r²SCAN run on CaGe2Ru2Sr (space group P4mm) finished: ΔE_hull = 4 meV/atom, atomization energy per atom = 4.60 eV per atom, Fermi-level density of states = 0.29 per eV per atom, γ_bare = 4.08 mJ/(mol K²), crystallographic density Dx = 5.99 g/cm³
r²SCAN run on Cu9LaMg2 (space group P63/mmc) finished: ΔE_hull = 0.0 meV/atom, atomization energy per atom = 3.68 eV per atom, Fermi-level density of states = 0.38 per eV per atom, γ_bare = 10.9 mJ/(mol K²), crystallographic density Dx = 7.14 g/cm³
r²SCAN run on Au8CuSi2 (space group Immm) finished: ΔE_hull = 109 meV/atom, atomization energy per atom = 3.61 eV per atom, Fermi-level density of states = 0.30 per eV per atom, γ_bare = 7.7 mJ/(mol K²), crystallographic density Dx = 14.65 g/cm³, E_form (SOC) = 0.073 eV per atom
r²SCAN run on MoTi5 (space group P4/mmm) finished: ΔE_hull = 80 meV/atom, atomization energy per atom = 4.81 eV per atom, Fermi-level density of states = 1.51 per eV per atom, γ_bare = 21.42 mJ/(mol K²), crystallographic density Dx = 5.44 g/cm³
r²SCAN run on LiPdRhSi (space group F-43m) finished: ΔE_hull = 3 meV/atom, atomization energy per atom = 4.72 eV per atom, Fermi-level density of states = 0.31 per eV per atom, γ_bare = 2.96 mJ/(mol K²), crystallographic density Dx = 8.28 g/cm³
r²SCAN run on N2Ti4Zr (space group R-3m) finished: ΔE_hull = 102 meV/atom, atomization energy per atom = 6.01 eV per atom, Fermi-level density of states = 0.93 per eV per atom, γ_bare = 15.26 mJ/(mol K²), crystallographic density Dx = 5.29 g/cm³
r²SCAN run on CTi2VZn (space group P4/mmm) finished: ΔE_hull = 65 meV/atom, atomization energy per atom = 5.10 eV per atom, Fermi-level density of states = 0.59 per eV per atom, γ_bare = 6.95 mJ/(mol K²), crystallographic density Dx = 5.42 g/cm³
r²SCAN run on FeSi2Ti (space group Pbam) finished: ΔE_hull = 0.0 meV/atom, atomization energy per atom = 5.24 eV per atom, Fermi-level density of states = 0.47 per eV per atom, γ_bare = 4.44 mJ/(mol K²), crystallographic density Dx = 5.19 g/cm³